## Ni5Al3 in Cmmm, +2% biaxial strain in the (100) plane
r²SCAN results
lowest Γ-point phonon frequency excluding acoustic modes (imaginary reported as negative): 113.3 cm^-1

## TlCdFBr2 in P21/m
rVV10 results
K0: 20 GPa